Calculated properties

monoclinic RbSnBrF2 (P2_1/m, #11) by r²SCAN+rVV10 shifted to the HSE06 gap -> RI (long-wavelength limit) 1.84, ε∞ 3.37, n at 589 nm 1.92, optical birefringence (λ → ∞) 0.396, Δn at 589 nm 0.508, Abbe's number 14
orthorhombic strontium copper uranium sulfide Sr2CuUS5 (Cmc2_1, #36) by r²SCAN shifted to the HSE06 gap -> RI (long-wavelength limit) 2.58, ε∞ 6.63, n at 589 nm 2.73, optical birefringence (λ → ∞) 0.269, Δn at 589 nm 0.374, direct absorption onset at α = 1 μm⁻¹ 1.18 eV